First-principles data

Crystal, Space group, Method, Volume of the unit cell [Å³], Number of atoms in the cell
Nb3WS8, Pm, r²SCAN+rVV10, 936.0, 48